LiMo2O4 [P21] / r2SCAN+U / V/N: 12 Å3/atom